First-principles data

HSE06 hybrid DFT predicts that tetragonal FePd2Au in P4/mmm has a density of states within about 0.2 eV of the Fermi level of 0.350 states/eV per atom and a spin polarisation near the Fermi level of -37.25 %.
r2SCAN+rVV10 gives tetragonal Fr5AgO2Te in P4/mmm an electrons per atom (filled shells, Ag 4d) of 9.6, a band centre from the valence band top (filled shells, Ag 4d) of -3.78 eV, an electrons per atom (filled shells, O 2p) of 5.3, a band centre from the valence band top (filled shells, O 2p) of -1.40 eV, an electrons per atom (filled shells, Te 5s) of 1.9 and a band centre from the valence band top (filled shells, Te 5s) of -9.77 eV.
r2SCAN meta-GGA gives tetragonal Eu5Sn3H(102) surface in I4/mcm (Eu termination above Sn) a moment within spheres of topmost atoms (Eu) of 6.95 μB.
r2SCAN with spin–orbit coupling predicts that holes in SrGaAsO in P63mc has a Seebeck coefficient at 300 K (doping 1e+18 per cm³) of 389 μV/K, a Seebeck coefficient at 300 K (doping 1e+19 per cm³) of 205 μV/K, a Seebeck coefficient at 300 K (doping 1e+20 per cm³) of 93 μV/K and a Seebeck coefficient at 300 K (doping 1e+21 per cm³) of 41 μV/K.
MACE-MPA-0 (machine-learned potential) gives rhombohedral LaNiO2 in R-3m a bulk modulus of 113 GPa.
r2SCAN+rVV10 predicts that LiAcNI in R3m has a mean electron effective mass of 0.31 m_e.
r2SCAN meta-GGA predicts that Fe6Ni5Rh in Cmmm has an elastic constant (C44) of 110 GPa, an elastic constant (C55) of 113 GPa and an elastic constant (C66) of 113 GPa.
r2SCAN meta-GGA gives orthorhombic Nd3RuO7 in Amm2 (300 K) a frequency below which heat is carried (50%) of 47 cm-1 and a frequency below which heat is carried (90%) of 259 cm-1.